First-principles data

* Ca3SeTe2 [P-3m1]: DFT-PBEsol m_h* (harmonic average over directions) 0.332 mₑ, polycrystalline shear modulus in the Voigt-Reuss-Hill approximation 28.00 GPa, isotropic Young's modulus in the Voigt–Reuss–Hill (VRH) scheme 69.27 GPa, elastic stiffness constant C11 78.61 GPa, elastic stiffness constant C12 22.96 GPa